At the a learned potential, harmonic, at constant volume, without any electrons' part, on a structure that the potential relaxed and DFT didn't level, Sr7Mg5Cd12As16 (space group P-3m1, No. 164) (element: Mg) shows a constant-volume heat capacity CV at 298 K (MLIP, harmonic approximation) of 956 J/(mol K).
According to PET-MAD, harmonic, at constant volume, on a structure that the potential relaxed and DFT didn't, Ge3MoN3 (space group P-1, No. 2) has a constant-volume heat capacity CV at 298 K (MLIP, harmonic approximation) of 130.2 J/(mol K).